| formula | space group | case | functional | remark | net spin moment [μ_B/atom] |
|---|---|---|---|---|---|
| orthorhombic CdIn$_{3}$AsSe$_{4}$ | C222$_{1}$ | - | r2SCAN+rVV10 | - | 0.0 |
| triclinic Li$_{2}$Ag(CO$_{3}$)$_{2}$ | P$\bar{1}$ | - | r²SCAN | - | 0.0 |
| natrochalcite-type RbCu$_{2}$H$_{3}$Se$_{2}$O$_{10}$ | - | - | r2SCAN+U | - | 0.1 |
| rhombohedral Y$_{4}$TiN$_{4}$ | R$\bar{3}$m | - | r²SCAN | - | 0.0 |
| cubic In$_{3}$O$_{4}$ | Fd$\bar{3}$m | - | r²SCAN | - | 0.0 |
| calcia | - | - | r²SCAN | - | 0.0 |
| SbPO4 | P21/m | - | HSE06+D3 | - | 0.0 |
| tetragonal CaZrV$_{2}$O$_{8}$ | I$\bar{4}$m2 | - | r²SCAN | - | 0.0 |
| orthorhombic InAl$_{4}$S$_{7}$ | Pmn2$_{1}$ | - | r²SCAN | - | 0.0 |
| hexagonal CsVI$_{3}$ | P6$_{3}$/mmc | - | r2SCAN+D3(BJ)-ATM | not the ground state | 0.6 |
| cubic Be$_{5}$Fe | F$\bar{4}$3m | +3% [001] uniaxial strain | optB88-vdW+SOC | - | 0.2 |
| tetragonal Ba$_{2}$SrCaNi | P4/mmm | - | r²SCAN | - | 0.0 |